| Crystal | Symmetry | Case | Method | Result |
|---|---|---|---|---|
| LiSe2Y | P3m1 | - | r²SCAN+rVV10 | E_form -1.9 eV/atom |
| Br3RhTe6 | R-3c | - | r²SCAN+D4 | volume 31 Å^3/atom |
| B5C4Y4 | Immm | - | DFT (r2SCAN) | volume 12 Å^3/atom |
| Hf4NS | P63/mmc | - | DFT (r2SCAN) | calculated energy band gap 0.0 eV |
| AlO4Ta (001) surface | C2/m | 18.6 Å thin film | PBE0@PBE | CBM depth below vacuum 2.1 eV |
| K2HfS2F2 | C2/m | - | DFT (r2SCAN) | E_form -2.6 eV/atom |
| Ga5As4Sb | Cm | - | HSE06@PBE | calculated energy band gap 0.9 eV |
| ClTe2 | C2/m | - | HSEsol | net magnetic moment μ 0.0 μB/atom |